First-principles data

According to PBEsol, IrInO4 (P2/c) has a cell volume of 140.5 Å³ and a number of atoms in the cell of 12.

According to PET-OMat-S (machine-learned potential), SnCo3Ge2 (P6/mmm) has a cell volume (Z = 1) of 88.88 Å³.

According to PBEsol, YCo2Sn (Fm-3m) has a unit cell volume of 254.1 Å³, a number of formula units Z of 4 and a volume per atom of 15.88 Å³.

According to PBE, CaHfO2F2 (R3m) has a volume of the conventional unit cell (hexagonal axes, 18 atoms) of 224.5 Å³.

At the PBE level, Zr2Mn3Si4 (Cmce) shows a cell volume of 512.3 Å³ and a number of atoms in the cell of 36.

According to PBEsol, cubic SrTaO3 has a volume of the unit cell (Z = 1) of 65.10 Å³.

According to rVV10, TaWV2S8 (P3m1) has a unit cell volume (Z = 1) of 224.2 Å³ and a volume per atom of 18.69 Å³.

At the HSE06 level, Pt2InZn (Pmmm) shows a unit cell volume (Z = 1) of 63.69 Å³ and a volume per atom of 15.92 Å³.

According to PBE, Cd2Hg3Se2Te3 (Cm) has a unit-cell volume (20 atoms) of 678.6 Å³.

According to PBEsol, AlIn3SbTe3 (Immm) has a unit cell volume (16 atoms) of 441.3 Å³.

At the r²SCAN level, RbBeAs (P4/nmm) shows a volume of the unit cell of 141.8 Å³ and a number of formula units Z of 2.

At the r²SCAN+rVV10 level, Na2Mo6Se3S3 (P21/m) shows a cell volume V of 554.1 Å³ and a number of formula units Z of 2.

According to PBEsol, ScTi2Al4 (I4/mmm) has a cell volume (14 atoms) of 240.5 Å³.

At the LDA level, TiAl2Si (I4/mmm) shows a cell volume V (Z = 2) of 115.4 Å³.

At the PET-OMat-S (machine-learned potential) level, AlGa3N4 (P-43m) shows a unit-cell volume of 91.75 Å³, a number of formula units Z of 1 and a volume per atom of 11.47 Å³.

At the r²SCAN level, SnSSe (Cc) shows a volume of the conventional unit cell of 369.7 Å³, a number of atoms in the cell of 12 and a volume per atom of 30.81 Å³.

At the r²SCAN+D4 level, LiBiGeTe3 (P3m1) shows a unit cell volume (Z = 1) of 173.5 Å³.

At the PET-MAD-S 1.6 (machine-learned potential) level, Au2PtZn4 (R-3m) shows a volume of the conventional unit cell (hexagonal axes, Z = 3) of 343.1 Å³ and a volume per atom of 16.34 Å³.

According to PBE, ZrNiSi2 (P4/mmm) has a unit-cell volume (4 atoms) of 58.46 Å³.

According to PBE, In3AlSb4 (P3m1) has a volume of the unit cell (8 atoms) of 280.7 Å³ and a volume per atom of 35.09 Å³.

At the HSE06 level, monoclinic ZrO2 (P21/c) shows a unit-cell volume (12 atoms) of 140.5 Å³.

According to r²SCAN, Be2Zn3S5 (R3m) has a unit cell volume (hexagonal axes, 30 atoms) of 525.6 Å³.

At the MACE-MPA-0 (machine-learned potential) level, RePtNiGa (F-43m) (remark: not the ground state) shows a volume of the unit cell (Z = 4) of 228.8 Å³ and a volume per atom of 14.30 Å³.

According to r²SCAN, Ca5FePb3 (P63/mcm) has a unit-cell volume of 527.4 Å³ and a number of atoms in the cell of 18.

According to r²SCAN, LuCr2Ga4 (I4/mmm) has a unit cell volume (14 atoms) of 228.6 Å³ and a volume per atom of 16.33 Å³.

At the PBEsol level, CsLi2P (R-3m) shows a volume of the unit cell (hexagonal axes) of 295.6 Å³ and a number of atoms in the cell of 12.

According to HSE06, K3WS4 (I-43m) has a unit cell volume of 467.4 Å³ and a number of formula units Z of 2.

According to vdW-DF-cx, LaRu2Si (Cmcm) has a cell volume of 298.4 Å³, a number of atoms in the cell of 16 and a volume per atom of 18.65 Å³.

At the Stillinger-Weber (force field) level, zinc-blende ZnS shows a unit cell volume (8 atoms) of 158.0 Å³.

According to PBEsol+D3(BJ)+U, BaZn2GaSi (I4mm) has a volume of the conventional unit cell of 194.8 Å³, a number of formula units Z of 2 and a volume per atom of 19.48 Å³.

At the LDA level, MgY2Rh (P4/mmm) shows a conventional cell volume (4 atoms) of 89.87 Å³ and a volume per atom of 22.47 Å³.

According to WC, Ti2ZnN (Cmcm) has a cell volume of 198.2 Å³ and a number of atoms in the cell of 16.